Simulation summary

PBE predicts that tetragonal Al3P2As in I-4m2 has a unit cell volume (12 atoms) of 260.6 Å³.